Simulation summary

We ran r2SCAN+rVV10 on amorphous Al26.8La13.2O60 (remark: a learned potential made the glass) and found that its site-averaged Al Born charge is 2.69 e, its site-averaged La Born charge is 3.96 e and its site-averaged O Born charge is -2.07 e.
When amorphous Ta13.7Zr13.7Y4.5O68.2 is calculated with r2SCAN+rVV10 (remark: a learned potential made the glass), the site-averaged O Born charge is -2.48 e, the site-averaged Ta Born charge is 5.91 e, the site-averaged Y Born charge is 4.06 e and the site-averaged Zr Born charge is 5.22 e.
When amorphous Hf24.5Zr6.1Al3.6Si1.8O51.1N12.8 is calculated with r2SCAN+rVV10 (remark: a learned potential made the glass), the site-averaged Al Born charge is 3.06 e, the site-averaged Hf Born charge is 4.85 e, the site-averaged N Born charge is -3.07 e, the site-averaged O Born charge is -2.49 e, the site-averaged Si Born charge is 3.48 e and the site-averaged Zr Born charge is 4.98 e.
We ran r2SCAN+rVV10 on amorphous La29.1Ta5.2Zr3O62.7 (remark: a learned potential made the glass) and found that its site-averaged La Born charge is 4.13 e, its site-averaged O Born charge is -2.61 e, its site-averaged Ta Born charge is 5.52 e and its site-averaged Zr Born charge is 4.94 e.
We ran r2SCAN+rVV10 on amorphous Hf24.2W6.8O68.9 (remark: a learned potential made the glass) and found that its site-averaged Hf Born charge is 5.05 e, its site-averaged O Born charge is -2.31 e and its site-averaged W Born charge is 5.35 e.
We ran r2SCAN+rVV10 on amorphous Si19.7La12.2Zr7.5O37N23.7 (remark: a learned potential made the glass) and found that its site-averaged La Born charge is 4.14 e, its site-averaged N Born charge is -2.67 e, its site-averaged O Born charge is -2.28 e, its site-averaged Si Born charge is 3.23 e and its site-averaged Zr Born charge is 4.52 e.
When amorphous Al19.4Hf13.2Si4O63.4 is calculated with r2SCAN+rVV10 (remark: a learned potential made the glass), the site-averaged Al Born charge is 2.89 e, the site-averaged Hf Born charge is 4.65 e, the site-averaged O Born charge is -2.06 e and the site-averaged Si Born charge is 3.37 e.
We ran r2SCAN+rVV10 on amorphous phosphorus-tellurium-selenium (5 at.% P, 25 at.% Te and 70 at.% Se) (remark: a learned potential made the glass) and found that its site-averaged P Born charge is 2.01 e, its site-averaged Se Born charge is -0.53 e and its site-averaged Te Born charge is 1.10 e.